Calculated properties

| Compound | Space group | Case | Functional | Median free path of the heat carriers [nm] | Median v_g of heat-carrying phonons [km s⁻¹] | Median relaxation time of heat-carrying phonons [ps] |
|---|---|---|---|---|---|---|
| Ca₃MnNiO₆ | R3̄c | absolute temperature 600 K | r2SCAN+U | 8.4 | 3.9 | 2.0 |
| Cu₂S₃SiTeZn | Cm | absolute temperature 300 K | r2SCAN | 140 | 2.7 | 48 |
| ordered ZnSe₀.₈₇₅S₀.₁₂₅ | F4̄3m | absolute temperature 300 K | r2SCAN | 190 | 2.2 | 66 |
| α-Y2Si2O7 | P-1 | at 300 K | r2SCAN | 8.5 | 2.7 | 2.9 |
| O₂Pb₂SeSr | P2₁/m | absolute temperature 300 K | r2SCAN | 7.2 | 1.5 | 7.0 |
| CoMnO₄ | Pmc2₁ | absolute temperature 600 K | r2SCAN+U+rVV10 | 31 | 5.1 | 5.9 |
| O₈Ta₂Zn₃ | C2/c | absolute temperature 600 K | r2SCAN | 40 | 2.4 | 13 |
| Ca₃Hf₂N₆Zr | C2/m | absolute temperature 600 K | r2SCAN | 15 | 3.7 | 3.9 |
| ordered CuAlSe₀.₅S₁.₅ | C2 | absolute temperature 300 K | r2SCAN | 200 | 2.9 | 64 |
| AgCuGeSe₃ | Cc | absolute temperature 300 K | r2SCAN | 52 | 1.8 | 28 |
| gadolinium scandium oxide | R3̄ | absolute temperature 600 K | r2SCAN | 36 | 3.1 | 9.0 |
| La₄N₂Te₃ | C2/m | absolute temperature 300 K | r2SCAN+rVV10 | 12 | 1.6 | 8.5 |
| aluminum trihydride | Fd3̄m | absolute temperature 300 K | r2SCAN | 120 | 4.9 | 25 |
| PdS₆Ti₂ | P1̄ | absolute temperature 300 K | r2SCAN+rVV10 | 30 | 2.8 | 9.9 |
| aluminium nitride | P4₂/mnm | absolute temperature 600 K | r2SCAN | 84 | 5.9 | 13 |
| MgZnMn2O6 | R3 | at 600 K | r2SCAN+U | 33 | 4.2 | 6.6 |
| Cd3TeS2 | Fdd2 | at 300 K | r2SCAN+rVV10 | 100 | 1.7 | 53 |
| Ba₄Mn₃O₁₂Sc | R3̄m | absolute temperature 300 K | r2SCAN+U | 36 | 2.8 | 13 |
| BaPd(SeO3)2 | C2/c | at 300 K | r2SCAN | 7.6 | 1.8 | 4.1 |
| Cr₄FeMgO₈ | Cm | absolute temperature 600 K | r2SCAN+U | 70 | 4.0 | 14 |
| ordered Ba₀.₅Sr₀.₅TiN₂ | P4mm | absolute temperature 300 K | r2SCAN | 22 | 2.9 | 8.3 |
| La₂Se₄Sr | Fd3̄m | absolute temperature 300 K | r2SCAN+rVV10 | 22 | 1.7 | 13 |
| S₂Se₂VW | P6̄m2 | absolute temperature 300 K | r2SCAN+rVV10 | 220 | 2.7 | 47 |
| FeNiSb₂Ti₂ | R3m | absolute temperature 300 K | r2SCAN | 89 | 3.1 | 25 |
| Cr₂FeS₃Se | Cm | absolute temperature 300 K | r2SCAN | 25 | 3.0 | 7.1 |
| Ce4O4S3 | Pbam | at 600 K | r2SCAN | 8.7 | 2.3 | 3.7 |
| ordered Hg₀.₅Zn₀.₅Te | Cm | absolute temperature 300 K | r2SCAN+rVV10 | 13 | 1.5 | 9.9 |
| InO₄RhZn | Imma | absolute temperature 300 K | r2SCAN | 140 | 2.8 | 43 |
| NdPS | Pnma | absolute temperature 600 K | r2SCAN | 18 | 2.6 | 6.4 |
| Mg₉Si₅ | P6₃/m | absolute temperature 600 K | r2SCAN | 8.8 | 4.2 | 1.9 |
| As₂HLiSr₃ | Pnma | absolute temperature 300 K | r2SCAN | 19 | 2.2 | 9.5 |
| copper sesquioxide | R3̄c | absolute temperature 600 K | r2SCAN | 27 | 3.6 | 6.6 |